Simulation summary

At the r2SCAN meta-GGA level, HfNi2Zn3 (space group P6/mmm) shows a modulus of rigidity (G) of 71.4 GPa, a tensile modulus of 185 GPa, a Poisson ratio (ν) of 0.30, a mass density of 9.86 g/cc, a bulk modulus −V(∂P/∂V) of 154 GPa and a universal anisotropy index A^U of 0.05.
According to r2SCAN+U, Sr3MnHf2O9 (space group P-3m1) has a modulus of rigidity (G) of 110 GPa, a tensile modulus of 274 GPa, a Poisson ratio (ν) of 0.24, a mass density of 7.06 g/cc, a bulk modulus −V(∂P/∂V) of 177 GPa and a universal anisotropy index A^U of 0.18.
At the r2SCAN meta-GGA level, calcium magnesium silicide (space group P2_1/m) shows a modulus of rigidity (G) of 45.7 GPa, a tensile modulus of 107 GPa, a Poisson ratio (ν) of 0.17, a mass density of 2.25 g/cc, a bulk modulus −V(∂P/∂V) of 53.1 GPa and a universal anisotropy index A^U of 0.04.
According to r2SCAN meta-GGA, ScCuSi (space group Pnma) has a modulus of rigidity (G) of 68 GPa and a tensile modulus of 173 GPa.
According to r2SCAN meta-GGA, La2AcPo3 (space group Immm) has a modulus of rigidity (G) of 17 GPa and a tensile modulus of 47 GPa.
According to r2SCAN meta-GGA, BaLaCu10 (space group Pmmm) has a modulus of rigidity (G) of 27 GPa and a tensile modulus of 75 GPa.
At the r2SCAN+U level, MnV5(PO4)6 (space group P1) shows a modulus of rigidity (G) of 39.5 GPa, a tensile modulus of 108 GPa, a Poisson ratio (ν) of 0.36, a mass density of 3.39 g/cc, a bulk modulus −V(∂P/∂V) of 122 GPa and a universal anisotropy index A^U of 1.9.
At the r2SCAN+rVV10 level, La4SiBiTe2 (space group P2/m) shows a modulus of rigidity (G) of 32.4 GPa, a tensile modulus of 81.9 GPa, a Poisson ratio (ν) of 0.26, a mass density of 6.44 g/cc, a bulk modulus −V(∂P/∂V) of 57.5 GPa and a universal anisotropy index A^U of 1.7.
At the r2SCAN meta-GGA level, MgCoSb (space group R-3m) shows a modulus of rigidity (G) of 56.6 GPa, a tensile modulus of 137 GPa, a Poisson ratio (ν) of 0.21, a mass density of 6.30 g/cc, a bulk modulus −V(∂P/∂V) of 77.8 GPa and a universal anisotropy index A^U of 0.21.
At the r2SCAN meta-GGA level, La3BiThSbHO3 (space group Pmm2) shows a modulus of rigidity (G) of 39 GPa and a tensile modulus of 102 GPa.
At the r2SCAN meta-GGA level, CaNbO2F (space group Pbcm) shows a modulus of rigidity (G) of 71.1 GPa and a tensile modulus of 181 GPa.
According to r2SCAN meta-GGA, potassium metaarsenate (space group P-1) has a modulus of rigidity (G) of 10.3 GPa, a tensile modulus of 27.0 GPa, a Poisson ratio (ν) of 0.31, a mass density of 3.06 g/cc, a bulk modulus −V(∂P/∂V) of 22.6 GPa and a universal anisotropy index A^U of 3.0.
According to r2SCAN meta-GGA, Pt2PdSb (space group P4/mmm) has a modulus of rigidity (G) of 18.4 GPa, a tensile modulus of 53.5 GPa, a Poisson ratio (ν) of 0.45, a mass density of 15.6 g/cc, a bulk modulus −V(∂P/∂V) of 191 GPa and a universal anisotropy index A^U of 5.2.
According to r2SCAN+U, RaMnP2O7 (space group P-1) has a modulus of rigidity (G) of 27.4 GPa, a tensile modulus of 70.7 GPa, a Poisson ratio (ν) of 0.29, a mass density of 4.92 g/cc, a bulk modulus −V(∂P/∂V) of 48.6 GPa and a universal anisotropy index A^U of 1.5.
According to r2SCAN meta-GGA, Ca4AgInN2 (space group Amm2) has a modulus of rigidity (G) of 25.4 GPa, a tensile modulus of 65.0 GPa, a Poisson ratio (ν) of 0.28, a mass density of 4.00 g/cc, a bulk modulus −V(∂P/∂V) of 48.0 GPa and a universal anisotropy index A^U of 0.79.
According to r2SCAN meta-GGA, Al5Si (space group Cmmm) has a modulus of rigidity (G) of 32 GPa and a tensile modulus of 85 GPa.